- cerussite (PbCO$_{3}$) [Pnma], substitutional strontium on the lead site (SrPb), in the growth that favours it most: r2SCAN with HSE06 band edges defect formation energy E^f for a mid-gap Fermi level 0.01 eV
- Sc$_{3}$Ga$_{5}$O$_{12}$ (scandium gallium oxide) [Ia$\bar{3}$d], native gallium interstitial (Ga$_{\mathrm{i}}$), in the growth that favours it most: r2SCAN with HSE06 band edges (remark: further charges may be stable) defect formation energy E^f for a mid-gap Fermi level 2.65 eV
- NbO2 [P21/c], Nb vacancy, in the growth that favours it most: r2SCAN with HSE06 band edges defect formation energy E^f for a mid-gap Fermi level 1.26 eV
- CuPt-ordered In$_{0.5}$Ga$_{0.5}$P, native phosphorus interstitial (P$_{\mathrm{i}}$), in the growth that favours it most: r2SCAN with HSE06 band edges defect formation energy E^f for a mid-gap Fermi level 2.66 eV
- HoTaO$_{4}$ (holmium tantalum oxide) [C2/c], hydrogen at an interstitial site (H$_{\mathrm{i}}$), in the growth that favours it most: r2SCAN with HSE06 band edges defect formation energy E^f for a mid-gap Fermi level 0.94 eV
- ordered Mg$_{0.25}$Hg$_{0.25}$Zn$_{0.5}$S [I$\bar{4}$2m], substitutional aluminum on the zinc site (AlZn), in the growth that favours it most: r2SCAN with HSE06 band edges defect formation energy E^f for a mid-gap Fermi level -0.09 eV
- BaZn(BO$_{3}$)F [P$\bar{6}$], fluorine vacancy (VF), in the growth that favours it most: r2SCAN with HSE06 band edges defect formation energy E^f for a mid-gap Fermi level -0.19 eV
- wurtzite-stannite Cu$_{2}$CdGeS$_{4}$, substitutional aluminum on the germanium site (AlGe), in the growth that favours it most: r2SCAN with HSE06 band edges defect formation energy E^f for a mid-gap Fermi level 0.28 eV
- 2H-MoS$_{2}$ [P6$_{3}$/mmc], sulfur vacancy (VS), in the growth that favours it most: r2SCAN+rVV10 with HSE06 band edges defect formation energy E^f for a mid-gap Fermi level 1.57 eV
- Ca$_{3}$In$_{2}$Si$_{3}$O$_{12}$ garnet, silicon vacancy (VSi), in the growth that favours it most: r2SCAN with HSE06 band edges (remark: further charges may be stable) defect formation energy E^f for a mid-gap Fermi level 6.31 eV
- AgCuAl$_{2}$S$_{4}$ (silver copper aluminum sulfide) [I$\bar{4}$2m], substitutional strontium on the silver site (SrAg), in the growth that favours it most: r2SCAN with HSE06 band edges defect formation energy E^f for a mid-gap Fermi level 2.44 eV
- ZrS$_{2}$ (zirconium sulfide) [R$\bar{3}$m], substitutional fluorine on the sulfur site (FS), site 6c at 0 0 0.21, in the growth that favours it most: r2SCAN+rVV10 with HSE06 band edges defect formation energy E^f for a mid-gap Fermi level 0.21 eV
- L-SbOF [Pnma], N on O's site, in the growth that favours it most: r2SCAN+rVV10 with HSE06 band edges defect formation energy E^f for a mid-gap Fermi level 2.04 eV
- LiH (lithium hydride) [Fm$\bar{3}$m], substitutional sodium on the lithium site (NaLi), in the growth that favours it most: r2SCAN with HSE06 band edges defect formation energy E^f for a mid-gap Fermi level 0.58 eV
- ordered Ba$_{0.75}$Sr$_{0.25}$TiO$_{3}$ [I4mm], oxygen vacancy (VO), site 8c at 0.25 0.25 0.48, in the growth that favours it most: r2SCAN with HSE06 band edges (remark: further charges may be stable; By its imaginary polar vibration the perfect crystal would distort at 0 K, and these numbers are for the undistorted form) defect formation energy E^f for a mid-gap Fermi level -2.80 eV
- K4GeSe4 [P-43n], Se vacancy, site 24i at 0.1 0.35 0.61, in the growth that favours it most: r2SCAN+rVV10 with HSE06 band edges (remark: further charges may be stable) defect formation energy E^f for a mid-gap Fermi level 0.93 eV